Simulation summary

r2SCAN+rVV10 run on orthorhombic CoK2S2 (Ibam, #72) (remark: without LO-TO splitting) finished: top optical phonon = 317 cm⁻¹
r2SCAN + spin-orbit coupling run on Rb2KCoH6 (Fm-3m) finished: valence split off energy = 0.096 eV, valence spin splitting = 0.00 meV, valence spin splitting coefficient α = 0.00 eV Å, conduction spin splitting = 0.00 meV, conduction spin splitting coefficient α = 0.00 eV Å
r2SCAN meta-GGA run on monoclinic thorium titanate (ThTi2O6) (C2/c, #15) finished: electron mass (at 17° from c) = 2.8 m_e, electron mass (at 17° from the normal to the bc plane) = 8.2 m_e, electron mass (along b) = 9.1 m_e
vdW-DF-C09 run on Fe (Fm-3m), (001) surface, 10.2 Å film finished: work function = 4.67 eV [observed: Fe (bcc, Im-3m): work function = 4.68 eV (single crystal, (001) face)]
r2SCAN+rVV10 run on PbS3 (P21/m), (001) surface (remark: from the mean of two faces 0.6 eV apart) finished: surface semilocal electron affinity = 4.39 eV, surface semilocal ionisation energy = 4.62 eV
r2SCAN+rVV10 run on C11H8CdClN3S (P-1) finished: bulk modulus = 16 GPa
r2SCAN+rVV10 run on P21/m Ir4Si5(001) on Fm-3m NbN(100) finished: work of separation = 2.36 J/m², shortest distance across = 1.75 Å, contact potential = 1.34 eV
rev-vdW-DF2 run on trigonal La4Pb2I3 (P-3m1, #164) finished: volume = 37.9 Å³ per atom
r2SCAN meta-GGA run on tetragonal Ag8ScHf (P4/m, #83) finished: density of states within about 0.2 eV of the Fermi level = 0.230 states/eV per atom
r2SCAN meta-GGA run on Mg3InGa (P21/m) finished: colour CIELAB (L*) = 94, colour CIELAB (a*) = 0.00, colour CIELAB (b*) = -1, colour CIELAB (C*) = 1
r2SCAN+rVV10 run on monoclinic GaAgTeI2 (Cm, #8) finished: density = 5.50 g/cm³, energy above competing phases = 8 meV/atom, cohesive energy = 2.72 eV/atom
r2SCAN meta-GGA run on Mg5SnSe4Te2 (Pmm2) finished: volume = 24.2 Å³ per atom
HSE06 + spin-orbit coupling run on trigonal Sn2Bi2Te5 (P-3m1, #164) finished: undoped Seebeck coefficient with scattering by density of states (600 K) = -52 μV/K, undoped Seebeck coefficient with scattering by density of states (900 K) = -56 μV/K
DFT-LDA run on CsAg3Br4 (Pm-3m) (remark: doubtful) finished: mean electronic relative permittivity = 5.736, long-wavelength refractive index (mean over directions) = 2.395
r2SCAN meta-GGA run on orthorhombic MoTi2Hf (Immm, #71) finished: colour CIELAB (L*) = 79, colour CIELAB (a*) = -2, colour CIELAB (b*) = 1, colour CIELAB (C*) = 2
GGA-PBEsol run on orthorhombic zirconium digermanide (ZrGe2) (Cmcm, #63), (130) facet finished: work function = 4.14 eV